Calculated properties

We ran DFT (r2SCAN) on FeNi₄Rh (Amm2, No. 38) and found that its site moments (Fe) is 3.16 μB and its site moments (Rh) is 0.81 μB. When PaI₅Br (Imm2, No. 44) is calculated with r2SCAN+rVV10, the site moments (Pa) is 0.11 μB. We ran DFT (r2SCAN) on RhPd3Pt4 (I4/mmm) and found that its site moments (Rh) is 0.86 μB and its site moments (Pt) is 0.30 μB. We ran r2SCAN+U on Ni₂Mn₃O₈ (C2/m, No. 12) and found that its site moments (Ni) is -1.65 μB. We ran DFT (r2SCAN) on Nb3CrFe8 (R3m) and found that its site moments (Cr) is 2.99 μB. We ran r2SCAN+U+rVV10 on Cs₄CrCl₆ (P4/mnc, No. 128) and found that its site moments (Cr) is 3.46 μB. When SrAg₂RhF₈ (P2/m, No. 10) is calculated with DFT (r2SCAN), the site moments (Ag) is 0.20 μB and the site moments (Rh) is 0.25 μB. When ZnNi₂O₄ (I4₁/a, No. 88) is calculated with DFT (r2SCAN), the site moments (Ni) is 0.86 μB and the site moments (O) is 0.05 μB. When FeSn₂ (Fddd, No. 70) is calculated with DFT (r2SCAN), the site moments (Fe) is 2.66 μB. In the lab, FeSn2 (C16 (CuAl2 type), I4/mcm) shows an ordered moment of 1.64 μB (for Fe, 5 K). We ran DFT (r2SCAN) on RhPd₂Pt₃ (P4/mmm, No. 123) and found that its site moments (Rh) is 1.07 μB and its site moments (Pd) is 0.29 μB. We ran r2SCAN+U on CaCdUF₈ (I4̄m2, No. 119) and found that its site moments (U) is 1.71 μB. We ran DFT (r2SCAN) on Ti₂TaPtN (P4/mmm, No. 123) and found that its site moments (Ti) is 0.23 μB and its site moments (Ta) is 0.10 μB. We ran DFT (r2SCAN) on TiFe₆Ge (P4/mmm, No. 123) and found that its site moments (Ti) is -0.96 μB and its site moments (Ge) is -0.07 μB. We ran r2SCAN+U on Rb₃Cu₂NiF₉ (P3̄m1, No. 164) and found that its site moments (Cu) is 0.75 μB and its site moments (Ni) is -1.72 μB. When CoCrSe₄ (P2/m, No. 10) is calculated with r2SCAN+rVV10, the site moments (Co) is 0.32 μB and the site moments (Cr) is 2.62 μB. When Sc2MnIn (P4/mmm) is calculated with DFT (r2SCAN), the site moments (Sc) is -0.30 μB and the site moments (Mn) is 3.95 μB. When Sr₃Fe₂GaO₉ (P3̄m1, No. 164) is calculated with r2SCAN+U, the site moments (Fe) is 3.27 μB. We ran DFT (r2SCAN) on Ni₂Ir (C2/m, No. 12) and found that its site moments (Ir) is 0.72 μB. We ran DFT (r2SCAN) on MnTi₄Se₈ (C2/m, No. 12) and found that its site moments (Mn) is 4.18 μB. We ran DFT (r2SCAN) on Mn2NiAl (I-4m2) and found that its site moments (Ni) is 0.33 μB. We ran DFT (r2SCAN) on CrFeIr₆ (P4/mmm, No. 123) and found that its site moments (Cr) is -2.26 μB and its site moments (Fe) is 3.22 μB. We ran DFT (r2SCAN) on Fe₂IrSi (Immm, No. 71) and found that its site moments (Fe) is 2.79 μB, its site moments (Ir) is 0.24 μB and its site moments (Si) is -0.08 μB. We ran r2SCAN+rVV10 on Na₃PuBr₆ (R3, No. 146) and found that its site moments (Pu) is 4.80 μB. We ran DFT (r2SCAN) on LiCe(BH₄)₃Cl (I4̄3m, No. 217) and found that its site moments (Ce) is 0.92 μB. When TiFePd₄ (Cmmm, No. 65) is calculated with DFT (r2SCAN), the site moments (Ti) is -0.44 μB and the site moments (Fe) is 3.14 μB. When LaNiRhSbAs (P4/nmm, No. 129) is calculated with DFT (r2SCAN), the site moments (Rh) is 0.25 μB. When TlCuIF₂ (P2₁/m, No. 11) is calculated with DFT (r2SCAN), the site moments (Cu) is 0.59 μB, the site moments (I) is 0.17 μB and the site moments (F) is 0.07 μB. When KIn2PuBr6 (R3) is calculated with r2SCAN+U, the site moments (Pu) is 4.81 μB. We ran r2SCAN+rVV10 on Rb₄Ce₃PaS₈ (R3̄m, No. 166) and found that its site moments (Ce) is 1.06 μB and its site moments (Pa) is 1.17 μB. We ran DFT (r2SCAN) on Ti₂Fe₃Ir (P6₃/mmc, No. 194) and found that its site moments (Ti) is -0.95 μB, its site moments (Fe) is 2.57 μB and its site moments (Ir) is 0.38 μB. We ran r2SCAN+U on LiTl₃Cr₂Cl₉ (P3̄m1, No. 164) and found that its site moments (Cr) is 3.12 μB.